DFT results

compound & symmetry & functional & result \\
\hline
BaZnO2 & Cmcm & DD-r2SCANH with spin-orbit coupling & bandgap difference (lowest direct − fundamental, DD-r2SCANH) 0.00 eV \\
ThP(100) on top of TaP(001) & - & r2SCAN+rVV10 & shortest distance across the interface 2.48 Å; Φ(ThP) − Φ(TaP) -1.70 eV \\
Ca6CuSb2 & P-62m & r2SCAN+rVV10 & bulk elastic modulus 38 GPa \\
AgCuPtO4 & C2/m & r²SCAN & V/N 12.0 Å³/atom \\